{"compound": "potassium peroxodicarbonate (KCO₃)", "space_group": "P1̄", "method": "evGW0 from r²SCAN", "minimum vertical QP gap in eigenvalue-only self-consistent GW with fixed W (evGW0) [eV]": 9.46}
{"compound": "Sr₃In₂As₄", "space_group": "C2/c", "method": "evGW0 from r²SCAN", "minimum vertical QP gap in eigenvalue-only self-consistent GW with fixed W (evGW0) [eV]": 1.54}
{"compound": "BaCaPCl", "space_group": "R3m", "method": "evGW0 from r²SCAN", "minimum vertical QP gap in eigenvalue-only self-consistent GW with fixed W (evGW0) [eV]": 2.92}
{"compound": "Na₂Li₂SrP₂", "space_group": "R3̄m", "method": "evGW0 from r²SCAN", "minimum vertical QP gap in eigenvalue-only self-consistent GW with fixed W (evGW0) [eV]": 2.54}
{"compound": "CsRb₃Cl₄", "space_group": "Im3̄m", "method": "evGW0 from r²SCAN", "minimum vertical QP gap in eigenvalue-only self-consistent GW with fixed W (evGW0) [eV]": 8.60}
{"compound": "tristrontium diarsenate (Sr₃(AsO₄)₂)", "space_group": "R3̄m", "method": "evGW0 from r²SCAN", "minimum vertical QP gap in eigenvalue-only self-consistent GW with fixed W (evGW0) [eV]": 7.73}
{"compound": "NbNS", "space_group": "Pmmn", "method": "evGW0 from r²SCAN", "minimum vertical QP gap in eigenvalue-only self-consistent GW with fixed W (evGW0) [eV]": 1.09}
{"compound": "SiAsH", "space_group": "R3", "method": "evGW0 from PBE", "minimum vertical QP gap in eigenvalue-only self-consistent GW with fixed W (evGW0) [eV]": 3.64}
{"compound": "Li5SiN3", "space_group": "C2/m", "method": "evGW0 from PBE", "minimum vertical QP gap in eigenvalue-only self-consistent GW with fixed W (evGW0) [eV]": 4.38}
{"compound": "Zn₂PI", "space_group": "P4̄m2", "method": "evGW0 from PBE", "minimum vertical QP gap in eigenvalue-only self-consistent GW with fixed W (evGW0) [eV]": 2.74}